Compound; Symmetry; System; Method; Remark; Result
Y3FeAl5; P-62m; -; HSE; not the ground state; "N(E) within ~0.2 eV of EF 0.289 states/eV per atom; spin polarization P close to the Fermi level -7.86 %; maximum local spin moment 3.102 Bohr magnetons"
yttrium diboride (YB₂); I4/mmm; -; r²SCAN; -; "N(E) within ~0.2 eV of EF 0.546 states/eV per atom; average Fermi velocity 5.364 10⁵ m/s"
Hf₃S₄Te₂; P-3m1; -; rev-vdW-DF2; -; N(E) within ~0.2 eV of EF 0.263 states/eV per atom
Ag₃Pt₅; Amm2; at the lattice parameters of Ag₃Au₅; LDA; -; N(E) within ~0.2 eV of EF 0.847 states/eV per atom
Nb₂Ga; I4/mmm; -; r²SCAN; -; "N(E) within ~0.2 eV of EF 0.932 states/eV per atom; average Fermi velocity 2.858 10⁵ m/s"
RuRhCo₂Al₄; I4/mmm; biaxial ε∥ = -1.5%, (001) plane; GGA-PBEsol; -; "N(E) within ~0.2 eV of EF 0.280 states/eV per atom; energy relative to the unstrained structure 6.987 meV/atom; mean in-plane stress (negative in compression) -6.213 GPa"
Co2RuSi2; R3m; -; LDA; -; "N(E) within ~0.2 eV of EF 0.921 states/eV per atom; spin polarization P close to the Fermi level -15.53 %; maximum local spin moment 0.380 Bohr magnetons"
CdI2-type titanium(IV) telluride; -; -3% biaxial strain in (11-20), no Poisson relaxation; rVV10; -; "N(E) within ~0.2 eV of EF 0.508 states/eV per atom; average Fermi velocity 4.043 10⁵ m/s; energy relative to the unstrained structure 15.18 meV/atom; mean in-plane stress (negative in compression) -3.008 GPa"
HfTiMoCu; P4mm; on the lattice of HfTiMoPd; WC; -; "N(E) within ~0.2 eV of EF 0.955 states/eV per atom; average Fermi velocity 3.403 10⁵ m/s"
Ti₂V₃Fe; R-3m; -; GGA-PBEsol; -; "N(E) within ~0.2 eV of EF 0.886 states/eV per atom; isotropic shear modulus μ (Hill approximation) 64.05 GPa; Young's modulus (Voigt–Reuss–Hill average) 172.3 GPa; elastic constant C11 259.4 GPa; elastic constant C12 130.9 GPa; elastic constant C13 155.1 GPa"
HfZr₂Ti₂N₅; Immm; (010) surface plane, 8.9-Å-thick slab; SCAN+rVV10; -; N(E) within ~0.2 eV of EF 0.487 states/eV per atom
ZrMoS₂Te₂; P-6m2; -; SOGGA; -; N(E) within ~0.2 eV of EF 0.601 states/eV per atom
TaRuFe₄; F-43m; -; AM05; -; "N(E) within ~0.2 eV of EF 1.303 states/eV per atom; spin polarization P close to the Fermi level -3.47 %; maximum local spin moment 1.459 Bohr magnetons"
Co₃PtNi₂; I4₁/amd; (001) surface plane, 15.8-Å-thick slab; GGA-PBEsol; -; "N(E) within ~0.2 eV of EF 1.223 states/eV per atom; spin polarization P close to the Fermi level -75.24 %; maximum local spin moment 1.956 Bohr magnetons"
RhCuTe₄; P2/m; pressurized to 8 GPa; OFR2; -; N(E) within ~0.2 eV of EF 0.443 states/eV per atom
FeCoNi₂B₄; Pm; uniaxial strain ε = -3% along [100]; LDA; -; N(E) within ~0.2 eV of EF 0.400 states/eV per atom